First-principles data

formula & space group & theory & result \\
\hline
SnV$_{4}$C$_{2}$P & P$\bar{6}$m2 & r2SCAN & volume of the conventional unit cell (Z = 1) 97.84 Å³ \\
Mg3Cd2Zn3O8 & Cm & WC & volume of the conventional unit cell (32 atoms) 416.8 Å³; volume per atom 13.02 Å³ \\
HfGe$_{5}$N$_{8}$ & I$\bar{4}$ & PBEsol & volume of the conventional unit cell 334.3 Å³; number of atoms in the cell 28 \\
GaFeMn & P6$_{3}$/mmc & r2SCAN & volume of the conventional unit cell 79.92 Å³; number of formula units Z 2 \\
VAs$_{2}$O$_{5}$ & Cmc2$_{1}$ & r2SCAN+U & volume of the conventional unit cell (Z = 4) 468.8 Å³ \\
Co$_{11}$Ti$_{5}$ & P4mm & PET-OMat-S (machine-learned potential) & volume of the conventional unit cell (Z = 1) 191.2 Å³; volume per atom 11.95 Å³ \\
L12 TiAl3 & Pm-3m & r2SCAN & volume of the conventional unit cell 61.82 Å³; number of atoms in the cell 4 \\
RuSrTeO$_{6}$ & P$\bar{3}$1c & N12 & volume of the conventional unit cell (18 atoms) 252.3 Å³ \\
B1 barium sulphide & - & PBE & volume of the conventional unit cell (Z = 4) 272.6 Å³; volume per atom 34.08 Å³ \\
InTi$_{3}$Ge & Pm$\bar{3}$m & vdW-DF2 & volume of the conventional unit cell (Z = 1) 112.9 Å³; volume per atom 22.58 Å³ \\
SrCaNbZrO6 & F-43m & PBEsol & volume of the conventional unit cell (40 atoms) 534.3 Å³; volume per atom 13.36 Å³ \\
PbZnSSe & P$\bar{6}$m2 & rVV10 & volume of the conventional unit cell (8 atoms) 185.3 Å³ \\
Cu3GeO4 & Pmn21 & r2SCAN+rVV10 & volume of the conventional unit cell (16 atoms) 181.1 Å³ \\
Zr3SiO4 & Imm2 & PBEsol & volume of the conventional unit cell 198.7 Å³; number of formula units Z 2; volume per atom 12.42 Å³ \\
In$_{2}$ScSb$_{2}$As & P$\bar{6}$m2 & PBE+D3(BJ) & volume of the conventional unit cell (Z = 1) 198.9 Å³ \\
SnCuO$_{2}$ & I4mm & LDA & volume of the conventional unit cell (8 atoms) 117.9 Å³ \\
Pb$_{3}$SrO$_{4}$ & Pm & rVV10 & volume of the conventional unit cell 149.5 Å³; number of atoms in the cell 8 \\
SnMgAgNaS$_{4}$ & I$\bar{4}$ & MACE-MPA-0 (machine-learned potential) & volume of the conventional unit cell 408.4 Å³; number of atoms in the cell 16 \\
SnPbMg$_{2}$Te$_{4}$ & P2/m & PET-MAD-S 1.6 (machine-learned potential) & volume of the conventional unit cell 240.6 Å³; number of formula units Z 1; volume per atom 30.08 Å³ \\
Sc$_{4}$P$_{3}$Se & Pm$\bar{3}$m & LDA & volume of the conventional unit cell (8 atoms) 143.7 Å³ \\
Sn$_{2}$Pb$_{2}$SeS$_{2}$Te & Cm & PBEsol & volume of the conventional unit cell 434.2 Å³; number of formula units Z 2; volume per atom 27.14 Å³ \\
SnSr$_{2}$SbP & P2$_{1}$/m & r2SCAN+rVV10 & volume of the conventional unit cell (10 atoms) 331.5 Å³ \\
V3Ni & Pm-3n & PET-OMAD-S (machine-learned potential) & volume of the conventional unit cell (Z = 2) 97.51 Å³ \\
Cu$_{2}$YGeP & I4mm & PBEsol & volume of the conventional unit cell 155.5 Å³; number of formula units Z 2 \\